DFT results

- BaAg$_2$GaAl (space group Imm2, no. 44): r²SCAN field gradient Vzz (Ba) -3.15 ×10²¹ V/m², field gradient's asymmetry (Ba) 0.57, quadrupole coupling size (Ba) 17.9 MHz, highest NQR line (Ba) 9.45 MHz, field gradient Vzz (Ga) -4.27 ×10²¹ V/m², field gradient's asymmetry (Ga) 0.04
- Ti$_2$Al$_3$ (space group I4/mmm, no. 139): PET-OMAD-S (machine-learned potential) volume 16.2 Å³ per atom